Within r2SCAN meta-GGA, CdIn2GeN4 (I-42m) is found to have a cell volume of 229.3 Å³, a number of formula units Z of 2 and a volume per atom of 14.33 Å³.

Y3FeAl3Si2 (P-62m) was studied in DFT (PBEsol), where its cell volume equals 166.1 Å³, its number of atoms in the cell equals 9 and its volume per atom equals 18.46 Å³.

Within r²SCAN+rVV10, Ba16GeO17 (P1) is found to have a cell volume of 706.9 Å³ and a number of atoms in the cell of 34.

Within r²SCAN+D3(BJ), C22Br14 (C2/m) is found to have a cell volume (Z = 2) of 1447 Å³.

Within r²SCAN+rVV10, SrAu2 (P6/mmm) is found to have a cell volume (Z = 1) of 74.46 Å³ and a volume per atom of 24.82 Å³.

MnIr2Zn (Fm-3m) was studied in r2SCAN meta-GGA, where its cell volume equals 217.3 Å³ and its number of atoms in the cell equals 16.

Within DFT (PBE), InZn3 (Pmm2) is found to have a cell volume (Z = 1) of 75.97 Å³.

Within DFT (PBE), CsCrBr4 (C2/c) is found to have a cell volume of 1107 Å³ and a number of formula units Z of 4.

Within PET-OMat-S (machine-learned potential), CaBe2P2 (P-3m1) is found to have a cell volume of 80.32 Å³, a number of formula units Z of 1 and a volume per atom of 16.06 Å³.

PtSiCSn (Pmm2) was studied in r2SCAN meta-GGA, where its cell volume (Z = 2) equals 137.5 Å³.

Within DFT (PBEsol), ordered Ge0.25Si0.75 (R3m) is found to have a cell volume (hexagonal axes, 12 atoms) of 247.6 Å³.

Li2In2GeS6 (Cc) was studied in DFT-LDA, where its cell volume (Z = 4) equals 935.4 Å³.

Within PW91, InMnO3 (P63/mmc) is found to have a cell volume (10 atoms) of 121.4 Å³.

Within DFT (PBEsol), Ba4Ta2O9 (P63/m) is found to have a cell volume (Z = 2) of 520.9 Å³ and a volume per atom of 17.36 Å³.

Within optB88-vdW, In4(P2S6)3 (P21/c) is found to have a cell volume (Z = 2) of 1283 Å³.

Within DFT-LDA, Sb3S2 (R-3m) is found to have a cell volume (hexagonal axes, Z = 3) of 366.8 Å³.